Computed values

compound, space group, system, functional, result
K4CaBr6, R-3c, -, r²SCAN+rVV10, mean Bader charge (K) 0.85 e; mean Bader charge (Ca) 1.53 e; mean Bader charge (Br) -0.82 e
intermetallic LaSc2, "C2/m, #12", -, r²SCAN, plasma frequency 2.13 eV; rms Fermi velocity 1.98 ×10⁵ m/s; resistivity times mean free path 23.7 ×10⁻¹⁶ Ω m²; lowest plasma frequency 1.68 eV; highest plasma frequency 2.39 eV; resistivity times mean free path along best axis 19.8 ×10⁻¹⁶ Ω m²
RbK3Au2As2 (rubidium potassium gold arsenide), "Pm, #6", -, r²SCAN+rVV10 shifted to the HSE06 gap, refractive index at long wavelengths 2.65; electronic permittivity 7.04; refractive index at 589 nm 3.36; birefringence at long wavelengths 0.598; birefringence at 589 nm 0.955; onset of direct absorption at 1 per μm 2.07 eV
intermetallic BaIrIn2, "Cmcm, #63", "(001) surface, film thickness 16.1 Å", HSE06, work function 3.4 eV
TiTa3Nb3, P21/m, -, r²SCAN, field gradient Vzz (Ti) 0.81 ×10²¹ V/m²; field gradient's asymmetry (Ti) 0.84; quadrupole coupling size (Ti) 4.86 MHz; highest NQR line (Ti) 0.963 MHz
CaIrO4, P21, "(11-1) surface, ending in half a plane of O over O, O and O", r²SCAN, work function 5.6 eV
BaNiUS4 (barium nickel uranium sulfide), "P-1, #2", -, r²SCAN, magnetic moment 0.0 μB/atom
C12H10N2NiO4, C2/c, -, r²SCAN+rVV10, distance to the next valence band of its spin 0.17 eV